DFT results

crystal, space group, method, unit cell volume (12 atoms) [Å³], volume per atom [Å³]
Sc5 Te1, #8, DFT-r2SCAN, 289.2, 24.10